* Rb2TiTeSe2 in C2/m: r²SCAN+rVV10 energy above hull 45 meV/atom, cohesive energy 3.74 eV/atom, density 3.83 g/cm³, formation energy with spin-orbit coupling -1.325 eV/atom
* SrCaMnGaO5 in C2: r²SCAN+U mean electron effective mass 0.62 electron masses
* KZn2(BO3)Cl2 in R32, Al_Zn: r²SCAN with HSE06 band edges (remark: further charges may be stable) transition level above valence band (+1/0) 4.92 eV, transition level below conduction band (+1/0) 0.67 eV
* cubic C (110)/MgTe2 (110) interface, fit 2: r²SCAN+rVV10 shortest distance across 2.20 Å
* NiRh6Ir in C2/m: r²SCAN volume 13 Å³ per atom
* Pb2TeI2 in P-3m1: r²SCAN+rVV10 mean electron effective mass 0.30 electron masses
* TiNb4S8 in R3m, double counting: fixed, bands: pbesol, kelvin: 600: PBEsol+DMFT at 600 K with a fixed double counting, paramagnetic paramagnet's gap by DMFT 0.0 eV, mass enhancement by DMFT 1.21, electronic heat capacity coefficient γ by DMFT, per formula unit 3.8 mJ/(mol K²), paramagnet's largest lasting local moment along one axis by DMFT 0.20 μB, largest instantaneous local moment along one axis by DMFT 1.67 μB
* Pd2AuZn3 in P4/mmm: r²SCAN (remark: metallic, and in good metals electrons carry most of the heat) bulk over shear modulus 4.39, longitudinal sound speed 4.12 km/s, transverse sound speed 1.72 km/s, mean sound speed 1.95 km/s, Debye temperature 238 K, minimum lattice thermal conductivity 0.71 W/(m K)
* Pd16S7 (110)/Au (110) interface, fit 3: r²SCAN+rVV10 work of separation 2.47 J/m², shortest distance across 2.58 Å
* Ba7Bi2AsO2 in I4/mmm: r²SCAN+rVV10 quadrupole coupling size (As) 19.1 MHz, highest NQR line (As) 9.54 MHz, field gradient Vzz (O) 2.18 ×10²¹ V/m², field gradient's asymmetry (O) 0.00, quadrupole coupling size (O) 1.35 MHz, highest NQR line (O) 0.404 MHz
* Ra2SrN2 in P-3m1: r²SCAN+rVV10 wavelength (dip in reflectance) 550 nm, reflectance (dip in reflectance) 23 %
* Ba4GaO in Cmcm: r²SCAN shear modulus 8 GPa, Young's modulus 20 GPa